First-principles data

Task: estimate the r2SCAN+rVV10 with HSE06 band edges result for S vacancy in orpiment (As2S3) [P21/c] (site 4e at 0.39 0.62 0.9) (remark: further charges may be stable).
Answer: PL band width W(300 K) for electron capture by the +2 state 0.47 eV

Task: estimate the r2SCAN with HSE06 band edges result for a F dopant on a S site in sodalite-type Mg4N12P6S.
Answer: emission linewidth at room temperature for hole capture by the 0 charge state 0.65 eV

Q: What does DD-RSH-CAM give for a Na dopant on a Si site in 3C-CSi (remark: further charges may be stable)?
A: The emission linewidth at room temperature for hole capture by the -1 charge state is 0.40 eV.

Q: What does r2SCAN with HSE06 band edges give for a Ho dopant on a Sr site in O9P2Sr2Ti [Cc, no. 9] (4a (0, 0.38, 0.5)) (remark: further charges may be stable)?
A: The emission linewidth at room temperature for hole capture by the 0 charge state is 0.70 eV.

Task: estimate the r2SCAN with HSE06 band edges result for a Fe interstitial in ferroelectric orthorhombic HfO2 (remark: further charges may be stable).
Answer: PL band width W(300 K) for electron capture by the +3 state 0.62 eV

Q: What does r2SCAN with HSE06 band edges give for a missing O atom in La2O7Ti2 [P21, no. 4] (2a (0.4, 0.76, 0.06)) (remark: further charges may be stable)?
A: The emission linewidth at room temperature for hole capture by the +1 charge state is 0.63 eV.

Q: What does r2SCAN with HSE06 band edges give for a Zr dopant on a Sc site in O3ScY [P63cm, no. 185]?
A: The emission linewidth at room temperature for hole capture by the 0 charge state is 0.68 eV.

Task: estimate the r2SCAN with HSE06 band edges result for Si vacancy in alpha-Si3N4 [P31c] (site 6c at 0.08 0.51 0) (remark: further charges may be stable).
Answer: emission linewidth at room temperature for hole capture by the -3 charge state 0.75 eV

Task: estimate the r2SCAN+rVV10 with HSE06 band edges result for a P dopant on a S site in beta-GaS.
Answer: PL band width W(300 K) for electron capture by the 0 state 0.32 eV

Q: What does r2SCAN with HSE06 band edges give for a Li dopant on a Ca site in CaH2O7P2 [C2/c, no. 15] (remark: further charges may be stable)?
A: The PL band width W(300 K) for electron capture by the 0 state is 1.03 eV.

Q: What does r2SCAN with HSE06 band edges give for a H interstitial in As2MgO8Zn2 [P21/c, no. 14]?
A: The emission linewidth at room temperature for hole capture by the -1 charge state is 0.75 eV.

Q: What does r2SCAN with HSE06 band edges give for the N self-interstitial in ordered In0.25Al0.75N [Cm, no. 8]?
A: The PL band width W(300 K) for electron capture by the +1 state is 0.74 eV.

Q: What does r2SCAN with HSE06 band edges give for a Nb dopant on a W site in Ca3O6W [R-3, no. 148] (3b site (0, 0, 0.5))?
A: The PL band width W(300 K) for electron capture by the 0 state is 0.72 eV.

Task: estimate the r2SCAN with HSE06 band edges result for F on Te's site in SrCuTeF [P4/nmm].
Answer: PL band width W(300 K) for electron capture by the +1 state 0.47 eV

Q: What does r2SCAN with HSE06 band edges give for the Ag self-interstitial in Ag3AsS4 [Pmn21, no. 31] (remark: further charges may be stable)?
A: The emission linewidth at room temperature for hole capture by the -1 charge state is 0.30 eV.

Task: estimate the r2SCAN with HSE06 band edges result for a F dopant on an O site in ordered Hf0.5Zr0.5O2 [Cmmm, no. 65] (Wyckoff site 4g, x = 0.3, y = 0, z = 0) (remark: further charges may be stable).
Answer: emission linewidth at room temperature for hole capture by the 0 charge state 0.66 eV

Q: What does r2SCAN+rVV10 with HSE06 band edges give for Li on the Hg site in CsHgLiS2 [Cmme, no. 67]?
A: The PL band width W(300 K) for electron capture by the 0 state is 0.43 eV.

Q: What does r2SCAN with HSE06 band edges give for S on F's site in CaMg(AsO4)F [C2/c] (remark: further charges may be stable)?
A: The emission linewidth at room temperature for hole capture by the -1 charge state is 0.69 eV.

Q: What does r2SCAN with HSE06 band edges give for a N dopant on an O site in O14P5Sb [Pnma, no. 62] (8d: 0.12, 0.5, 0.68) (remark: further charges may be stable)?
A: The PL band width W(300 K) for electron capture by the 0 state is 0.89 eV.

Q: What does r2SCAN with HSE06 band edges give for a missing Se atom in Cu2MgS3SeSi [Cm, no. 8]?
A: The PL band width W(300 K) for electron capture by the +2 state is 0.38 eV.

Q: What does r2SCAN with HSE06 band edges give for Be on B's site in calcite-type ScBO3 [R-3c] (remark: further charges may be stable)?
A: The PL band width W(300 K) for electron capture by the 0 state is 0.78 eV.

Task: estimate the r2SCAN with HSE06 band edges result for a Co dopant on a Sc site in Sc2Se3 [C2/m, no. 12] (Wyckoff site 4g, x = 0, y = 0.33, z = 0).
Answer: emission linewidth at room temperature for hole capture by the -2 charge state 0.35 eV

Q: What does r2SCAN with HSE06 band edges give for Ta on the Sr site in O9Sr4Ta2 [P63/m, no. 176] (2b site (0, 0, 0)) (remark: From another starting structure this defect rearranged the whole cell, so a lower form exists, its energies are upper limits, and its levels may be wrong)?
A: The emission linewidth at room temperature for hole capture by the +2 charge state is 0.63 eV.

Q: What does r2SCAN+rVV10 with HSE06 band edges give for interstitial Se in Ba2SiSe4 [P21/m]?
A: The emission linewidth at room temperature for hole capture by the -2 charge state is 0.46 eV.